Calculated properties

Formula  Symmetry  experiment  Theory  Result
C49-TiSi₂  -  band gap 0 eV (C49, metallic, no gap); TiSi2 (face-centred orthorhombic, Fddd): Sommerfeld coefficient 3.36 mJ/(mol K²) (single crystal, low-temperature heat capacity)  PBEsol+DMFT at 600 K with a fixed double counting, paramagnetic  DMFT gap in the paramagnetic phase 0.0 eV; effective mass enhancement from dynamical mean-field theory 1.12; DMFT electronic specific heat coefficient per formula unit 1.9 mJ/(mol K²); largest DMFT instantaneous on-site magnetic moment (z component) 1.64 μB; maximum persistent local moment μ_loc (one Cartesian component, paramagnetic DMFT) 0.06 μB
Sn₄AsSe₃  I4/mmm, No. 139  -  r2SCAN+rVV10  energy above hull (E_hull) 57 meV atom⁻¹; atomization energy per atom 3.45 eV per atom; Fermi-level density of states 0.34 per eV per atom; band-structure Sommerfeld coefficient γ_band 6.32 mJ/(mol K²); ρ 6.32 g/cm^3; formation enthalpy with spin-orbit coupling -0.316 eV per atom
BiYLa  P4/nmm, No. 129  -  r2SCAN+rVV10  energy above hull (E_hull) 3 meV atom⁻¹; atomization energy per atom 4.57 eV per atom; Fermi-level density of states 0.74 per eV per atom; band-structure Sommerfeld coefficient γ_band 5.22 mJ/(mol K²); ρ 7.47 g/cm^3; formation enthalpy with spin-orbit coupling -0.845 eV per atom
Nb₂Hf  P6̄m2, No. 187  -  PBEsol+DMFT  Sommerfeld coefficient 8.937 mJ/(mol K²)